| crystal | space group | theory | result |
|---|---|---|---|
| Sr₂Sb₂O₂Se₃ | C2/m, No. 12 | r2SCAN | bandgap pressure coefficient αP -37.9 meV/GPa; calculated bandgap volume deformation potential αV 1.53 eV; calculated change in the smallest direct energy gap per unit volumetric strain 0.81 eV; hydrostatic bulk modulus 40.3 GPa |
| ZnCr₂(PO₄)₂ | C2/c, No. 15 | r²SCAN+U | E_hull 96 meV/atom; ρ_calc 3.77 g/cm3 |